Simulation summary

CrSe2 in Cmcm
functional: HSE06
total magnetization per formula unit: 0.00 μ_B

monoclinic Zn7La8C8As in Cm
functional: r2SCAN
total magnetization per formula unit: 0.00 μ_B

tetragonal FeCdS2 in P-4m2
functional: r2SCAN
total magnetization per formula unit: 0.00 μ_B

monoclinic IrK4S4 in C2/m
functional: vdW-DF-cx
remark: not the ground state
total magnetization per formula unit: 2.71 μ_B

orthorhombic Pt4RhFe in Amm2
functional: vdW-DF-C09
remark: another spin order may be lower
total magnetization per formula unit: 4.65 μ_B

tetragonal GeO2 in I4_1/amd
functional: HSE06
total magnetization per formula unit: 0.00 μ_B

Mg5NiO6 in C2/m
functional: r2SCAN
remark: other calculations of this phase find no net moment
total magnetization per formula unit: 2.00 μ_B

AgCuO2 in C2/m
functional: HSE06
total magnetization per formula unit: 0.00 μ_B

orthorhombic SnRbGeSiP3 in Pnma
functional: r2SCAN+rVV10
total magnetization per formula unit: 0.00 μ_B

corundum-type Ta2Mg4O9
functional: HSE06
total magnetization per formula unit: 0.00 μ_B

cubic LuRbCs2Cl6 in Fm-3m
functional: r2SCAN0
total magnetization per formula unit: 0.00 μ_B

monoclinic FeKSSe in Cc
functional: PBEsol
remark: not the ground state
total magnetization per formula unit: 2.63 μ_B

trigonal Pt9CoMn2 in P-3m1
functional: r2SCAN
remark: not the ground state
total magnetization per formula unit: 12.28 μ_B

ThCu2In in Fm-3m
functional: r2SCAN
total magnetization per formula unit: 0.00 μ_B

tetragonal BiPd6Ca in I4/mmm
functional: r2SCAN
total magnetization per formula unit: 0.00 μ_B

monoclinic MnNi2Te3 in P2_1/m
functional: r2SCAN
remark: the magnetic order is undecided
total magnetization per formula unit: 0.00 μ_B

tetragonal Ta2BaCs2O7 in I4/mmm
functional: r2SCAN
total magnetization per formula unit: 0.00 μ_B

tetragonal tungsten bronze Nb5Sr3O15
functional: r2SCAN
total magnetization per formula unit: 0.00 μ_B

tetragonal SnGa4Sb2Se in I-42m
functional: r2SCAN+rVV10
total magnetization per formula unit: 0.00 μ_B

Rb3TaSe4 in I-43m
functional: PBE
total magnetization per formula unit: 0.00 μ_B

hexagonal Bi2Ca3Sb in P6_3/mcm
functional: r2SCAN+rVV10
total magnetization per formula unit: 0.00 μ_B

tetragonal ULi2S2 in I4/mmm
functional: PBE
total magnetization per formula unit: 3.57 μ_B

Na2PdP in Cmcm
functional: PBEsol
total magnetization per formula unit: 0.00 μ_B

orthorhombic Ga3Sc10Sb3 in Amm2
functional: r2SCAN
total magnetization per formula unit: 0.00 μ_B